DFT results

Calculations on Mn8V3CrIr4 (#221) with PBEsol+DMFT yield a largest local d moment surviving at long times in the paramagnet of 3.448 Bohr magnetons and a largest unscreened (instantaneous) d-shell local moment of 3.733 Bohr magnetons.
With PBEsol+DMFT, we obtain for VMo2CrO6 (#146) a largest local d moment surviving at long times in the paramagnet of 0.432 Bohr magnetons, a largest unscreened (instantaneous) d-shell local moment of 1.862 Bohr magnetons and a quasiparticle mass enhancement 1/Z of 1.477.
Calculations on Au7Co (#225) (on the lattice of Ir7Co) with PBEsol+DMFT yield a largest local d moment surviving at long times in the paramagnet of 1.707 Bohr magnetons and a largest unscreened (instantaneous) d-shell local moment of 1.876 Bohr magnetons.
Calculations on MoFeRh14 (#123) with PBEsol+DMFT yield a largest local d moment surviving at long times in the paramagnet of 2.497 Bohr magnetons and a largest unscreened (instantaneous) d-shell local moment of 2.787 Bohr magnetons.
With PBEsol+DMFT, we obtain for Co2Au3In2Bi (#25) a largest local d moment surviving at long times in the paramagnet of 1.138 Bohr magnetons, a largest unscreened (instantaneous) d-shell local moment of 1.659 Bohr magnetons and a quasiparticle mass enhancement 1/Z of 3.328.
With PBEsol+DMFT, we obtain for Zr2Ni2Li (#127) a largest local d moment surviving at long times in the paramagnet of 0.037 Bohr magnetons, a largest unscreened (instantaneous) d-shell local moment of 1.038 Bohr magnetons and a quasiparticle mass enhancement 1/Z of 1.064.
With PBEsol+DMFT, we obtain for Ti3Ni (#139) a largest local d moment surviving at long times in the paramagnet of 0.247 Bohr magnetons, a largest unscreened (instantaneous) d-shell local moment of 1.687 Bohr magnetons and a quasiparticle mass enhancement 1/Z of 1.277.
With PBEsol+DMFT, we obtain for NaRuO3 (R-3c) (remark: not the ground state) a largest local d moment surviving at long times in the paramagnet of 1.099 Bohr magnetons, a largest unscreened (instantaneous) d-shell local moment of 1.947 Bohr magnetons and a quasiparticle mass enhancement 1/Z of 2.302.
Calculations on Y substituting for Tb in TbCoC (P42/mmc) (25% Y) with PBEsol+DMFT yield a largest local d moment surviving at long times in the paramagnet of 0.574 Bohr magnetons and a largest unscreened (instantaneous) d-shell local moment of 1.518 Bohr magnetons.
With PBEsol+DMFT, we obtain for the (11-20) face of NiPt (#156) (4.0 Å film) a largest local d moment surviving at long times in the paramagnet of 0.767 Bohr magnetons and a largest unscreened (instantaneous) d-shell local moment of 1.063 Bohr magnetons.
With PBEsol+DMFT, we obtain for PbCu2O3 (#65) a largest local d moment surviving at long times in the paramagnet of 0.788 Bohr magnetons and a largest unscreened (instantaneous) d-shell local moment of 0.921 Bohr magnetons.
With PBEsol+DMFT, we obtain for Ge substituting for Si in Nb4SiC2P (P-6m2) (1 in 4) a largest local d moment surviving at long times in the paramagnet of 0.068 Bohr magnetons and a largest unscreened (instantaneous) d-shell local moment of 1.690 Bohr magnetons.
With PBEsol+DMFT, we obtain for NiPdZn10 (#44) a largest local d moment surviving at long times in the paramagnet of 0.036 Bohr magnetons, a largest unscreened (instantaneous) d-shell local moment of 0.872 Bohr magnetons and a quasiparticle mass enhancement 1/Z of 1.054.
Calculations on a Nb-for-Zr substitution in cubic magnesium fluorozirconate (1 in 4) with PBEsol+DMFT yield a largest local d moment surviving at long times in the paramagnet of 0.924 Bohr magnetons and a largest unscreened (instantaneous) d-shell local moment of 1.321 Bohr magnetons.
Calculations on Rh2Pt (#164) with PBEsol+DMFT yield a largest local d moment surviving at long times in the paramagnet of 0.176 Bohr magnetons, a largest unscreened (instantaneous) d-shell local moment of 1.315 Bohr magnetons and a quasiparticle mass enhancement 1/Z of 1.186.
With PBEsol+DMFT, we obtain for Ni2CrSe4 (P-42m) a largest local d moment surviving at long times in the paramagnet of 0.257 Bohr magnetons, a largest unscreened (instantaneous) d-shell local moment of 1.978 Bohr magnetons and a quasiparticle mass enhancement 1/Z of 1.448.
With PBEsol+DMFT, we obtain for BiTiO3 (#194) a largest local d moment surviving at long times in the paramagnet of 0.461 Bohr magnetons, a largest unscreened (instantaneous) d-shell local moment of 1.328 Bohr magnetons and a quasiparticle mass enhancement 1/Z of 1.745.
Calculations on the (11-20) face of PtFeO2 (#166) (5.6 Å film) with PBEsol+DMFT yield a largest local d moment surviving at long times in the paramagnet of 4.716 Bohr magnetons and a largest unscreened (instantaneous) d-shell local moment of 4.744 Bohr magnetons.
With PBEsol+DMFT, we obtain for Mn3FePt4 (#123) (remark: not the ground state) a largest local d moment surviving at long times in the paramagnet of 3.850 Bohr magnetons and a largest unscreened (instantaneous) d-shell local moment of 3.967 Bohr magnetons.
With PBEsol+DMFT, we obtain for the (11-20) face of Ta2VO6 (#162) (5.2 Å film) a largest local d moment surviving at long times in the paramagnet of 2.886 Bohr magnetons and a largest unscreened (instantaneous) d-shell local moment of 2.999 Bohr magnetons.
Calculations on Fe2Sb3 (#167) (+0.75% biaxial strain in the (0001) plane) with PBEsol+DMFT yield a largest local d moment surviving at long times in the paramagnet of 0.459 Bohr magnetons, a largest unscreened (instantaneous) d-shell local moment of 1.756 Bohr magnetons and a quasiparticle mass enhancement 1/Z of 1.528.
With PBEsol+DMFT, we obtain for ZrCo2Sn (I4/mmm) a largest local d moment surviving at long times in the paramagnet of 0.621 Bohr magnetons, a largest unscreened (instantaneous) d-shell local moment of 1.471 Bohr magnetons and a quasiparticle mass enhancement 1/Z of 2.240.
With PBEsol+DMFT, we obtain for a neutral Ge vacancy in Mn5B2Ge (Fmmm) (32-atom cell) a largest local d moment surviving at long times in the paramagnet of 1.886 Bohr magnetons and a largest unscreened (instantaneous) d-shell local moment of 2.631 Bohr magnetons.
Calculations on niobium subcarbide (Nb2C) (#164) with PBEsol+DMFT yield a largest local d moment surviving at long times in the paramagnet of 0.088 Bohr magnetons, a largest unscreened (instantaneous) d-shell local moment of 1.683 Bohr magnetons and a quasiparticle mass enhancement 1/Z of 1.076.